DFT results

Bi7Ta3O18 in P1, triclinic, conduction-band electrons | r2SCAN with spin–orbit coupling | Seebeck coefficient at 600 K (doping 1e+18 per cm³) -618 μV/K | Seebeck coefficient at 600 K (doping 1e+19 per cm³) -420 μV/K | Seebeck coefficient at 600 K (doping 1e+20 per cm³) -228 μV/K | Seebeck coefficient at 600 K (doping 1e+21 per cm³) -58 μV/K
AgHg2AlSe4 in I-42m, tetragonal, conduction-band electrons | HSE06 with spin–orbit coupling | Seebeck coefficient at 600 K (doping 1e+18 per cm³) -288 μV/K | Seebeck coefficient at 600 K (doping 1e+19 per cm³) -122 μV/K
Ta2NiRuSn2 in I-42d, tetragonal, conduction-band electrons | HSE06 with spin–orbit coupling | Seebeck coefficient at 600 K (doping 1e+18 per cm³) -563 μV/K | Seebeck coefficient at 600 K (doping 1e+19 per cm³) -383 μV/K | Seebeck coefficient at 600 K (doping 1e+20 per cm³) -197 μV/K | Seebeck coefficient at 600 K (doping 1e+21 per cm³) -67 μV/K
cesium persulfate in P21/c, monoclinic, conduction-band electrons | HSE06 with spin–orbit coupling (remark: The electrons are so heavy that they may hop rather than move in bands, which the calculation assumes) | Seebeck coefficient at 600 K (doping 1e+18 per cm³) -782 μV/K | Seebeck coefficient at 600 K (doping 1e+19 per cm³) -583 μV/K | Seebeck coefficient at 600 K (doping 1e+20 per cm³) -384 μV/K | Seebeck coefficient at 600 K (doping 1e+21 per cm³) -177 μV/K